Calculated properties

r²SCAN run on Pt8Al2Si in C2/m finished: shear modulus = 58.4 GPa, Young's modulus = 160 GPa, Poisson ratio = 0.37, density = 16.4 g/cm³, hydrostatic bulk modulus = 206 GPa, universal anisotropy index = 1.0
r²SCAN run on ordered Hf0.5Zr0.5O2 in Pc, substitutional Si on the Hf site, ordered mixed crystal (remark: some electrons of Si_Hf(-2) may be the host's own) finished: transition level above valence band (-1/-2) = 4.28 eV
r²SCAN run on NbV3C2As2 in P3m1 finished: mean Bader charge (Nb) = 1.46 e, mean Bader charge (V) = 1.35 e, mean Bader charge (C) = -1.79 e, mean Bader charge (As) = -0.97 e
r²SCAN+U run on Co3Mn5O16 in Cm finished: energy above hull = 99 meV/atom, density = 5.00 g/cm³
r²SCAN run on BaLaSn in I4/mmm finished: colour CIELAB (L*) = 71, colour CIELAB (a*) = 0.00, colour CIELAB (b*) = -2, colour CIELAB (C*) = 2
r²SCAN+rVV10 run on CsEuS2 in R-3m, (0001) surface, ending in half a plane of Cs over S finished: surface energy = 0.53 J/m2
r²SCAN+rVV10 with HSE06 band edges run on NbS4 in C2/c, As on S's site, site 8f at 0.25 0.44 0.56 finished: transition level above valence band (0/-1) = 0.73 eV, transition level below conduction band (0/-1) = 0.87 eV
HSE06 + spin-orbit coupling run on Mg5CdS6 in C2/m, p-type carriers finished: highest power factor over relaxation time (300 K) = 27 ×10¹⁰ W/(m K² s), highest power factor over relaxation time (600 K) = 52 ×10¹⁰ W/(m K² s), highest power factor over relaxation time (900 K) = 72 ×10¹⁰ W/(m K² s)
r²SCAN run on Sc3Nb2Fe8Zn2 in I-4 finished: largest atomic moment = 2.47 μB, magnetisation = 0.72 T, size of the spin polarisation at Fermi level = 24 %
r²SCAN+rVV10 run on In12Ge38Te50 glass (at.%) (remark: a learned potential made the glass) finished: harmonic heat capacity (100 K) = 0.188 J/(g K), harmonic heat capacity (150 K) = 0.212 J/(g K), harmonic heat capacity (200 K) = 0.222 J/(g K), harmonic heat capacity (250 K) = 0.227 J/(g K), harmonic heat capacity (300 K) = 0.230 J/(g K), harmonic heat capacity (400 K) = 0.233 J/(g K)
PBEsol run on CsRbLi4As2 in Pmm2 (remark: doubtful) finished: mean electronic relative permittivity = 6.437, long-wavelength refractive index (mean over directions) = 2.537
HSE06 run on alpha-quartz GeO2 in P3121, vacancy of O next to interstitial H (remark: the host may rearrange around H_i(-1)) finished: binding energy (positive if they attract) (v_O(0) + H_i(-1) → v_O–H_i(-1)) = 0.48 eV
r²SCAN run on SrB2TeO6 in R-3 finished: energy above hull = 135 meV/atom, cohesive energy = 5.61 eV/atom, density = 4.33 g/cm³, formation energy with spin-orbit coupling = -2.250 eV/atom
r²SCAN+rVV10 run on Rb2BeGeSe4 in Fddd finished: volume = 29.6 Å³/atom
HSE06 run on Nd2PbO in I-42d finished: density = 8.01 g/cm³, energy above competing phases = 216 meV/atom
r²SCAN+D3(BJ)-ATM run on thortveitite (scandium disilicate), [001] axis strained uniaxially by +1% finished: lowest optical phonon at the zone centre (negative if imaginary) = 139.6 cm⁻¹, mean electronic relative permittivity = 3.334, long-wavelength refractive index (mean over directions) = 1.826 [experimental value: unstrained Sc2Si2O7 (C2/m): refractive index = 1.754 (at 589 nm, least principal value)]
r²SCAN run on divanadium carbide in P-3m1, neutral vacant C site, carbon chemical potential at its upper limit finished: unrelaxed formation energy = 3.09 eV, change of net moment = 0.0 μB
SG4 run on InGa5Al4P6Sb4 in Cm finished: volume = 23.9 Å³/atom
r²SCAN run on B1 lithium chloride finished: formation energy = -2.07 eV/atom [experimental value: formation enthalpy = -405 kJ/mol (298 K)]
r²SCAN run on Y3MgSc3S8 in R-3m finished: unscreened plasma energy of free electrons = 4.39 eV, least unscreened plasma energy over polarisations = 4.27 eV, lowest plasmon = 2.12 eV, width of clear window above plasmon = 0.00 eV, plasmonic quality −ε1/ε2 at 633 nm = 0.49, sunlight absorbed by an opaque piece = 52 %
r²SCAN run on Rh2VO6 in P321 finished: electrons per atom (filled shells, Rh 4d) = 7.1, band centre from the Fermi level (filled shells, Rh 4d) = -3.21 eV, electrons per atom (filled shells, V 3d) = 2.9, band centre from the Fermi level (filled shells, V 3d) = -4.47 eV, electrons per atom (filled shells, O 2p) = 4.8, band centre from the Fermi level (filled shells, O 2p) = -4.43 eV
r²SCAN+rVV10 run on Ac4SbBr5 in C2/m finished: field gradient Vzz (Sb) = -5.77 ×10²¹ V/m², field gradient's asymmetry (Sb) = 0.86, quadrupole coupling size (Sb) = 75.8 MHz, highest NQR line (Sb) = 20.5 MHz
r²SCAN+rVV10 with HSE06 band edges run on cubic TiCoSb(110)/tetragonal ZnSnP2(110) stack finished: valence offset (film less substrate) = 0.52 eV, conduction offset (film less substrate) = 0.21 eV
r²SCAN + spin-orbit coupling run on ThCr2B6 in Immm (remark: The undoped crystal's own electrons and holes change the coefficient by 10 μV/K or more up to 10²¹ per cm³ at 300 K, up to 10²¹ at 600 K and up to 10²¹ at 900 K, and the second set's often at heavier doping and lower temperature too. Those values hang on the overlap, and on giving electrons and holes the same relaxation time. r2SCAN can close a real gap) finished: undoped Seebeck coefficient (c, 300 K) = -7 μV/K, undoped Seebeck coefficient (c, 600 K) = -21 μV/K, undoped Seebeck coefficient (c, 900 K) = -26 μV/K